Computed values

orthorhombic TaCoCu$_2$ (space group Pmmn) was studied in SevenNet-l3i5 (machine-learned potential), where its unit cell volume (8 atoms) equals 102.4 Å³.
Within r2SCAN, trigonal Zr$_3$MoAl$_2$N$_2$ (space group P3m1) is found to have a unit cell volume (Z = 1) of 124.2 Å³.
orthorhombic Mg$_2$PdGa$_3$ (space group Pmm2) was studied in r2SCAN, where its unit cell volume (6 atoms) equals 104.1 Å³.
Within PET-MAD-S 1.6 (machine-learned potential), 15R-SiC (space group R3m) is found to have a unit cell volume (hexagonal axes) of 310.6 Å³, a number of formula units Z of 15 and a volume per atom of 10.35 Å³.
tetragonal BaSr$_2$PbO (space group P4/mmm) was studied in r2SCAN+rVV10, where its cell volume V equals 145.2 Å³, its number of formula units Z equals 1 and its volume per atom equals 29.05 Å³.
Ti2MoAl (space group P4/mmm) was studied in PBEsol, where its unit-cell volume (4 atoms) equals 62.67 Å³.
monoclinic MnAs$_2$S$_4$ (space group C2/c) was studied in r2SCAN+rVV10, where its volume of the conventional unit cell (28 atoms) equals 662.2 Å³ and its volume per atom equals 23.65 Å³.
Within r2SCAN, orthorhombic MgTe$_2$ (space group Pnnm) is found to have a cell volume (6 atoms) of 182.8 Å³.
rhombohedral Ca$_3$WO$_6$ (space group R3) was studied in HSE06, where its cell volume (hexagonal axes) equals 400.5 Å³ and its number of atoms in the cell equals 30.
orthorhombic In$_3$TaO$_4$ (space group Imm2) was studied in PBEsol, where its cell volume equals 288.8 Å³, its number of formula units Z equals 2 and its volume per atom equals 18.05 Å³.
tetragonal CdHgZn$_2$Te$_4$ (space group P$\bar{4}$2m) was studied in vdW-DF2, where its unit-cell volume equals 288.9 Å³ and its number of formula units Z equals 1.
trigonal Rh$_3$Pt$_3$Sn$_2$Bi$_4$ (space group P$\bar{3}$m1) was studied in r2SCAN+rVV10, where its unit cell volume equals 249.7 Å³ and its number of atoms in the cell equals 12.
triclinic C$_{13}$H$_{15}$Cl$_2$NO$_2$ (space group P$\bar{1}$) was studied in r2SCAN+rVV10, where its unit-cell volume equals 657.4 Å³, its number of formula units Z equals 2 and its volume per atom equals 9.960 Å³.
trigonal InSe (space group P$\bar{3}$m1) was studied in vdW-DF3-opt2, where its unit cell volume (4 atoms) equals 117.5 Å³.
Hf5ZrFeAs2 (space group Amm2) was studied in PBEsol, where its unit cell volume equals 328.8 Å³ and its number of atoms in the cell equals 18.
monoclinic RbNbWO$_6$ (space group Cc) was studied in r2SCAN, where its volume of the unit cell equals 564.8 Å³ and its number of atoms in the cell equals 36.
Within r2SCAN+U, monoclinic Sr$_3$Co$_2$O$_6$ (space group C2/m) is found to have a conventional cell volume of 299.6 Å³ and a number of atoms in the cell of 22.
wurtzite-derived ZnSiN$_2$ was studied in PBEsol, where its cell volume (Z = 4) equals 164.5 Å³.
Within PBE, monoclinic InGaPAs (space group Cm) is found to have a cell volume (16 atoms) of 400.0 Å³.
tetragonal TiPd$_2$ (space group I4/mmm) was studied in PET-MAD-S 1.6 (machine-learned potential), where its volume of the conventional unit cell equals 91.47 Å³ and its number of formula units Z equals 2.
Within r2SCAN+rVV10, triclinic C$_8$H$_{20}$N$_6$O$_4$S$_2$ (space group P$\bar{1}$) is found to have a volume of the conventional unit cell (Z = 1) of 352.4 Å³.
Within MACE-MPA-0 (machine-learned potential), tetragonal SrCaHfIrO$_6$ (space group I$\bar{4}$) is found to have a conventional cell volume of 258.0 Å³ and a number of atoms in the cell of 20.
rhombohedral Ru$_3$Co (space group R$\bar{3}$m) was studied in PET-OMat-S (machine-learned potential), where its unit cell volume (hexagonal axes) equals 158.1 Å³, its number of formula units Z equals 3 and its volume per atom equals 13.17 Å³.
tungstenite (WS$_2$) (space group P6$_3$/mmc) was studied in rev-vdW-DF2, where its cell volume (6 atoms) equals 108.6 Å³ and its volume per atom equals 18.09 Å³.
Within PBEsol, tetragonal ScCuTe$_2$ (space group P$\bar{4}$2$_1$m) is found to have a unit cell volume of 190.8 Å³, a number of formula units Z of 2 and a volume per atom of 23.85 Å³.
Within HISS, cementite-type Cr$_3$C is found to have a volume of the conventional unit cell (Z = 4) of 147.0 Å³.
Within r2SCAN, Be4AgCu5 (space group P4mm) is found to have a unit cell volume (Z = 1) of 105.6 Å³.
rhombohedral Mg$_2$Pd$_4$AuBi (space group R$\bar{3}$m) was studied in r2SCAN, where its cell volume (hexagonal axes) equals 409.4 Å³ and its number of formula units Z equals 3.
Within PBE+D3(BJ), monoclinic WMo$_3$S$_4$Se$_4$ (space group Cm) is found to have a unit-cell volume of 446.5 Å³ and a number of formula units Z of 2.
Within vdW-DF2, In5Sb3As2 (space group I-4m2) is found to have a cell volume (20 atoms) of 751.8 Å³ and a volume per atom of 37.59 Å³.
Within PBE, hexagonal PbSiC$_2$ (space group P6$_3$mc) is found to have a volume of the unit cell (8 atoms) of 114.9 Å³ and a volume per atom of 14.36 Å³.
Within r2SCAN, orthorhombic TmNb$_3$MoS$_8$ (space group Cmcm) is found to have a cell volume of 1034 Å³ and a number of atoms in the cell of 52.